Ba2Au6Ge (P-3m1) / r²SCAN / width of the hyperbolic region: 0.00 eV / mean imaginary dielectric constant ε₂ due to interband transitions at wavelengths of 800 to 2500 nm: 33
AsNbZr (I4/mmm) / r²SCAN / free-carrier plasma energy without interband screening: 4.32 eV / lowest principal unscreened plasma frequency: 3.75 eV / lowest bulk plasmon energy: 19.49 eV / −Re(ε)/Im(ε) at a wavelength of 633 nm: 0.02 / solar absorptivity of the opaque material: 41 % / T$_{vis}$ of a 10 nm film: 20 %